Simulation summary

Al5HfPt [No. 123] by DFT (r2SCAN) → width of the hyperbolic frequency range 0.00 eV, mean ε2 over 800–2500 nm (interband only, no Drude term) 28
Sr4P2Te [Fd-3m], electrons by r2SCAN + SOC → maximum PF/τ at 300 K 2.6 ×10¹⁰ W/(m K² s), maximum PF/τ at 600 K 6.9 ×10¹⁰ W/(m K² s), maximum PF/τ at 900 K 11 ×10¹⁰ W/(m K² s)
In2MgTe4 [No. 121] by DFT (r2SCAN) → ΔEf -0.64 eV/atom
AgCuAl2Te4 [I-4] by r2SCAN+rVV10 → 1D u_rms(Ag) at 0 K 0.050 Å, 1D u_rms(Cu) at 0 K 0.054 Å, 1D u_rms(Al) at 0 K 0.055 Å, 1D u_rms(Te) at 0 K 0.040 Å
CaPSbSrZn [No. 36], at 300 K by r2SCAN+rVV10 → median group velocity vg of the heat carriers in the direction of maximum thermal conductivity 1.5 km/s, median lifetime of the phonons responsible for heat conduction along the easiest heat-flow direction 8.1 ps
Fe4IrNi [No. 11] by DFT (r2SCAN) → Ni-projected spin moment magnitude from a calculation with spin-orbit coupling 0.94 Bohr magnetons, Ir-projected spin moment magnitude from a calculation with spin-orbit coupling 0.67 Bohr magnetons, net spin magnetisation including spin-orbit coupling 12.87 μB per formula unit
BiScBr6 [C2] by r2SCAN+rVV10 → bismuth electric field gradient (Vzz) 1.03 ×10²¹ V/m², asymmetry parameter of the electric field gradient at Bi 0.72, size of the Bi NMR quadrupolar coupling CQ 10.5 MHz, maximum bismuth nuclear quadrupole resonance (NQR) frequency 1.67 MHz, scandium electric field gradient (Vzz) -0.22 ×10²¹ V/m², asymmetry parameter of the electric field gradient at Sc 0.68
Ga3In2P3S3 [No. 25], at 600 K by DFT (r2SCAN) → 50% thermal conductivity accumulation frequency 59 cm^-1, 90% thermal conductivity accumulation frequency 153 cm^-1
B4Bi2O10Sr [No. 2] by DFT (r2SCAN) → energy separation ΔE to the next valence band 0.09 eV
Fe3PdPt2 [No. 74] by DFT (r2SCAN) → incompressibility 204 GPa
Ge2KTe4 [No. 8] by r2SCAN+rVV10 → number of electrons in occupied 3p states per K atom 6.0, normalized first moment of the occupied K 3p projected density of states about the VBM -13.67 eV, number of electrons in occupied 4s states per Ge atom 1.5, normalized first moment of the occupied Ge 4s projected density of states about the VBM -8.56 eV, number of electrons in occupied 4p states per Ge atom 2.4, number of electrons in occupied 5s states per Te atom 1.8
Pnma Ni2Si(101) contact to F-43m AlP(110) by r2SCAN+rVV10 with HSE06 band edges (remark: this method failed a lab check: a barrier's change between two metals on one substrate) → ΦBn 0.80 eV, ΦBp 1.47 eV
N6Sr [No. 70] by DFT (r2SCAN) → hole eff. mass (b direction) 2.8 m_e, hole effective mass along the a axis 6.3 m_e, m*h,∥c 28 m_e
BaCdSe4Si [No. 40] by hybrid DFT (HSE06) → calculated energy gap 3.04 eV
I41md TaAs(103) on C2/m TaSb2(10-1) by r2SCAN+rVV10 → work of interfacial separation 0.814 J/m^2, smallest cross-interface atomic separation 2.52 Å, work function of TaAs minus that of TaSb2 -0.0333 eV
Rb3Sn2(SO4)2Cl3 [C2/m] by DFT (r2SCAN) → Rb phonon band center 73 cm^-1, Sn phonon band center 102 cm^-1, S phonon band center 671 cm^-1, Cl phonon band center 123 cm^-1, O phonon band center 488 cm^-1